Simulation summary

PET-OMAD-S (machine-learned potential) predicts that GeSn2Te4 [C2/m] has a unit cell volume of 416.4 Å³ and a number of atoms in the cell of 14.
r2SCAN+rVV10 gives H7LuMgTi [C2/m] a unit cell volume (80 atoms) of 696.8 Å³.
r2SCAN predicts that Ag3Cl6Zn [Cmc21] has a unit-cell volume of 939.2 Å³ and a number of atoms in the cell of 40.
r2SCAN gives CoGeNi2PtSi [P4mm] a volume of the unit cell of 73.86 Å³, a number of formula units Z of 1 and a volume per atom of 12.31 Å³.